With r²SCAN+rVV10 with HSE06 band edges, we obtain for the 2D heterostructure ZrNCl/MoS2 (remark: this method failed a lab check: barrier for holes) a hole barrier from the lower sheet into the upper of 1.168 eV.

Calculations on CdPSe3 on ZrNI with r²SCAN+rVV10 with HSE06 band edges (remark: this method failed a lab check: barrier for holes) yield a hole barrier from the lower sheet into the upper of 0.856 eV.

With r²SCAN+rVV10 with HSE06 band edges, we obtain for the 2D heterostructure PtTe2/PtSe2 (remark: this method failed a lab check: barrier for holes) a hole barrier from the lower sheet into the upper of -1.122 eV.

With r²SCAN+rVV10 with HSE06 band edges, we obtain for the 2D heterostructure MoxW1−xS2 (x = 0.5)/PtS2 (remark: this method failed a lab check: barrier for holes) a hole barrier from the lower sheet into the upper of -0.832 eV.

Calculations on Bi2Te3 on MgAl2Se4 with r²SCAN+rVV10 with HSE06 band edges (remark: this method failed a lab check: barrier for holes) yield a hole barrier from the lower sheet into the upper of 0.209 eV.

With r²SCAN+rVV10 with HSE06 band edges, we obtain for the 2D heterostructure WSeS/PtTeS (remark: this method failed a lab check: barrier for holes) a hole barrier from the lower sheet into the upper of -0.518 eV.

Calculations on the 2D heterostructure HfSe3/MoS2 with r²SCAN+rVV10 with HSE06 band edges (remark: this method failed a lab check: barrier for holes) yield a hole barrier from the lower sheet into the upper of -0.520 eV.

With r²SCAN+rVV10 with HSE06 band edges, we obtain for the 2D heterostructure Cu2WS4/HfS2 (remark: this method failed a lab check: barrier for holes) a hole barrier from the lower sheet into the upper of -0.503 eV.

Calculations on the 2D heterostructure MoSi2N4/PtTeS with r²SCAN+rVV10 with HSE06 band edges (remark: this method failed a lab check: barrier for holes) yield a hole barrier from the lower sheet into the upper of -0.486 eV.

Calculations on the 2D heterostructure HgI2/In2Se3-tet with r²SCAN+rVV10 with HSE06 band edges (remark: this method failed a lab check: barrier for holes) yield a hole barrier from the lower sheet into the upper of 0.952 eV.